DFT results

r2SCAN+rVV10 gives Ca2LaInTe4 in P2/m an unsigned quadrupole coupling constant (QCC) of In of 10.6 MHz and a maximum indium nuclear quadrupole resonance (NQR) frequency of 1.76 MHz.

r2SCAN predicts that Ba2PdAu3Zn4 in P-4m2 has an unsigned quadrupole coupling constant (QCC) of Pd of 118 MHz and a maximum palladium nuclear quadrupole resonance (NQR) frequency of 35.3 MHz.

r2SCAN gives SrPdZnGa in R3m an unsigned quadrupole coupling constant (QCC) of Pd of 190 MHz, a maximum palladium nuclear quadrupole resonance (NQR) frequency of 56.9 MHz, a principal EFG component Vzz at the Zn site of 10.6 ×10²¹ V/m², a ηQ(Zn) of 0.00, an unsigned quadrupole coupling constant (QCC) of Zn of 31.4 MHz and a maximum zinc nuclear quadrupole resonance (NQR) frequency of 9.42 MHz.

r2SCAN gives Zr4CoBi2 in I4/mcm an unsigned quadrupole coupling constant (QCC) of Co of 43.0 MHz, a maximum cobalt nuclear quadrupole resonance (NQR) frequency of 9.22 MHz, a principal EFG component Vzz at the Bi site of 13.1 ×10²¹ V/m², a ηQ(Bi) of 0.56, an unsigned quadrupole coupling constant (QCC) of Bi of 133 MHz and a maximum bismuth nuclear quadrupole resonance (NQR) frequency of 21.6 MHz.

r2SCAN predicts that Mn4ZnInN2 in P-6m2 has an unsigned quadrupole coupling constant (QCC) of In of 271 MHz, a maximum indium nuclear quadrupole resonance (NQR) frequency of 45.1 MHz, a principal EFG component Vzz at the N site of 0.42 ×10²¹ V/m², a ηQ(N) of 0.18, an unsigned quadrupole coupling constant (QCC) of N of 0.208 MHz and a maximum nitrogen nuclear quadrupole resonance (NQR) frequency of 0.165 MHz.

r2SCAN predicts that Fe2ZrAl in Pmma has an unsigned quadrupole coupling constant (QCC) of Al of 6.42 MHz and a maximum aluminum nuclear quadrupole resonance (NQR) frequency of 1.89 MHz.

r2SCAN gives Ca2Ir3PdSi4 in P-4m2 an unsigned quadrupole coupling constant (QCC) of Pd of 105 MHz and a maximum palladium nuclear quadrupole resonance (NQR) frequency of 31.4 MHz.

r2SCAN gives ordered Hf0.5Zr0.5 in C2/m an unsigned quadrupole coupling constant (QCC) of Zr of 20.6 MHz and a maximum zirconium nuclear quadrupole resonance (NQR) frequency of 6.17 MHz.

r2SCAN gives TiMn2Co5 in I4/mmm an unsigned quadrupole coupling constant (QCC) of Mn of 6.60 MHz and a maximum manganese nuclear quadrupole resonance (NQR) frequency of 1.98 MHz.

r2SCAN+rVV10 predicts that Cs2LiTlBi2 in Ibam has an unsigned quadrupole coupling constant (QCC) of Li of 0.057 MHz, a maximum lithium nuclear quadrupole resonance (NQR) frequency of 0.029 MHz, a principal EFG component Vzz at the Tl site of 7.49 ×10²¹ V/m², a ηQ(Tl) of 0.16, a principal EFG component Vzz at the Bi site of -63.2 ×10²¹ V/m² and a ηQ(Bi) of 0.19.

r2SCAN predicts that Cu2BeSnS4 in I-42m has an unsigned quadrupole coupling constant (QCC) of S of 19.8 MHz and a maximum sulfur nuclear quadrupole resonance (NQR) frequency of 10.1 MHz.

r2SCAN+rVV10 predicts that Ag2CdBr2Cl2 in Pmn21 has an unsigned quadrupole coupling constant (QCC) of Cl of 17.2 MHz and a maximum chlorine nuclear quadrupole resonance (NQR) frequency of 8.96 MHz.

r2SCAN gives Mg2ZrZn in Pmma an unsigned quadrupole coupling constant (QCC) of Zn of 10.5 MHz and a maximum zinc nuclear quadrupole resonance (NQR) frequency of 2.92 MHz.

r2SCAN gives NiIr3Ga4 in I4/mmm an unsigned quadrupole coupling constant (QCC) of Ga of 10.1 MHz and a maximum gallium nuclear quadrupole resonance (NQR) frequency of 5.55 MHz.

r2SCAN predicts that VNi6Cu2 in P-62m has an unsigned quadrupole coupling constant (QCC) of Cu of 1.80 MHz and a maximum copper nuclear quadrupole resonance (NQR) frequency of 0.899 MHz.

r2SCAN gives SrRuRhAs2 in I-4m2 an unsigned quadrupole coupling constant (QCC) of Ru of 5.68 MHz, a maximum ruthenium nuclear quadrupole resonance (NQR) frequency of 1.70 MHz, a principal EFG component Vzz at the Rh site of 2.58 ×10²¹ V/m², a ηQ(Rh) of 0.00, a principal EFG component Vzz at the As site of 3.58 ×10²¹ V/m² and a ηQ(As) of 0.60.

r2SCAN+U gives NaNi2P3O10 in P21/m an unsigned quadrupole coupling constant (QCC) of Ni of 3.90 MHz and a maximum nickel nuclear quadrupole resonance (NQR) frequency of 2.03 MHz.

r2SCAN+U predicts that Sr2MnTiO6 in P4/mmm has an unsigned quadrupole coupling constant (QCC) of Mn of 28.1 MHz, a maximum manganese nuclear quadrupole resonance (NQR) frequency of 8.44 MHz, a principal EFG component Vzz at the Ti site of -2.62 ×10²¹ V/m², a ηQ(Ti) of 0.00, an unsigned quadrupole coupling constant (QCC) of Ti of 15.7 MHz and a maximum titanium nuclear quadrupole resonance (NQR) frequency of 3.35 MHz.

r2SCAN+U predicts that Rb2BaPu3O12 in P-1 has an unsigned quadrupole coupling constant (QCC) of Ba of 23.2 MHz and a maximum barium nuclear quadrupole resonance (NQR) frequency of 13.1 MHz.

r2SCAN gives SrMgRu2O8 in P-3m1 an unsigned quadrupole coupling constant (QCC) of Mg of 2.21 MHz, a maximum magnesium nuclear quadrupole resonance (NQR) frequency of 0.662 MHz, a principal EFG component Vzz at the Ru site of 4.18 ×10²¹ V/m², a ηQ(Ru) of 0.02, an unsigned quadrupole coupling constant (QCC) of Ru of 46.5 MHz and a maximum ruthenium nuclear quadrupole resonance (NQR) frequency of 13.9 MHz.

r2SCAN predicts that LaRu2Sn2 in I4/mmm has an unsigned quadrupole coupling constant (QCC) of Ru of 17.8 MHz, a maximum ruthenium nuclear quadrupole resonance (NQR) frequency of 5.34 MHz, a principal EFG component Vzz at the Sn site of 12.0 ×10²¹ V/m² and a ηQ(Sn) of 0.00.

r2SCAN gives Mg4B6O13 in I-43m an unsigned quadrupole coupling constant (QCC) of B of 0.144 MHz and a maximum boron nuclear quadrupole resonance (NQR) frequency of 0.072 MHz.

r2SCAN gives Sc3AlO in Cmmm an unsigned quadrupole coupling constant (QCC) of O of 1.26 MHz and a maximum oxygen nuclear quadrupole resonance (NQR) frequency of 0.377 MHz.

r2SCAN gives Ca2Rh5Ge4 in Fmmm an unsigned quadrupole coupling constant (QCC) of Ge of 56.0 MHz and a maximum germanium nuclear quadrupole resonance (NQR) frequency of 8.89 MHz.